Q: What does HSE06 give for FrK2AgAu2P2 [C2/m, no. 12]?
A: The unit cell volume is 462.6 Å³ and the number of formula units Z is 2.

Q: What does GGA-PBEsol give for Fe2BiSb3F16 [Cm, no. 8]?
A: The unit cell volume (44 atoms) is 640.7 Å³.

Q: What does r²SCAN give for Y3IrO [Cmcm]?
A: The unit cell volume (20 atoms) is 406.4 Å³ and the volume per atom is 20.32 Å³.

Q: What does SevenNet-l3i5 (machine-learned potential) give for CuAgGa2Se4 [I-4]?
A: The unit cell volume (Z = 2) is 387.3 Å³.

Task: estimate the GGA-PBEsol result for In3GaSb2As2 [Amm2, no. 38].
Answer: unit cell volume 504.4 Å³ and number of formula units Z 2

Q: What does HSE06+D3 give for Bi6Cu2ThO8I2Cl6 [I4/mmm, no. 139]?
A: The unit cell volume (Z = 2) is 930.0 Å³ and the volume per atom is 18.60 Å³.

Task: estimate the r2SCAN+rVV10 result for Au2ZrOSe4 [Pm].
Answer: unit cell volume 198.1 Å³ and number of formula units Z 1

Task: estimate the r2SCAN+rVV10 result for CeAuI6 [P-1, no. 2].
Answer: unit cell volume 326.8 Å³ and number of formula units Z 1

Q: What does MACE-MPA-0 (machine-learned potential) give for BaZnO2 [Cmcm, no. 63]?
A: The unit cell volume is 259.8 Å³, the number of formula units Z is 4 and the volume per atom is 16.24 Å³.

Q: What does vdW-DF-cx give for Ca2CdO3 [Immm, no. 71]?
A: The unit cell volume (Z = 2) is 161.7 Å³.

Task: estimate the r2SCAN+rVV10 result for BaZn2Sb2 [I4/mmm].
Answer: unit cell volume (Z = 2) 271.6 Å³ and volume per atom 27.16 Å³

Task: estimate the r2SCAN+D3(BJ) result for Ca3MgO4 [Cmmm, no. 65].
Answer: unit cell volume (16 atoms) 200.6 Å³ and volume per atom 12.54 Å³

Task: estimate the r²SCAN result for Cu3VO5Cl [Cm, no. 8].
Answer: unit cell volume (40 atoms) 582.4 Å³

Q: What does PET-OMat-S+D3(BJ) (machine-learned potential) give for Sb2Se3 [Pnma]?
A: The unit cell volume is 528.1 Å³, the number of atoms in the cell is 20 and the volume per atom is 26.41 Å³.

Task: estimate the r²SCAN result for WMo2 [Cmcm, no. 63].
Answer: unit cell volume 188.8 Å³ and number of formula units Z 4

Task: estimate the MS2 result for Pb3Ge5 [Pm].
Answer: unit cell volume 223.9 Å³ and number of atoms in the cell 8

Q: What does r²SCAN give for LiAgF4 [C2/m, no. 12]?
A: The unit cell volume is 147.0 Å³ and the number of atoms in the cell is 12.

Q: What does GGA-PBEsol give for tetragonal GeS2 [I-42d]?
A: The unit cell volume (Z = 4) is 280.5 Å³.

Task: estimate the HSEsol result for Ca7Sc16RhSe32 [P-1, no. 2].
Answer: unit cell volume 1359 Å³, number of formula units Z 1 and volume per atom 24.27 Å³

Task: estimate the LDA result for W3Sb7 [Im-3m, no. 229].
Answer: unit cell volume (40 atoms) 861.4 Å³ and volume per atom 21.54 Å³

Q: What does r²SCAN give for Sr2PtZn3Ga4 [P-4m2, no. 115]?
A: The unit cell volume (10 atoms) is 200.5 Å³.

Q: What does r²SCAN give for BaNiSO [Cmcm, no. 63]?
A: The unit cell volume (16 atoms) is 295.3 Å³.

Task: estimate the rVV10 result for CdI2-type SiS2.
Answer: unit cell volume 55.97 Å³, number of atoms in the cell 3 and volume per atom 18.66 Å³

Q: What does r2SCAN+D3(BJ)-ATM give for Zr2NbPtS8 [Imm2, no. 44]?
A: The unit cell volume (Z = 2) is 507.8 Å³ and the volume per atom is 21.16 Å³.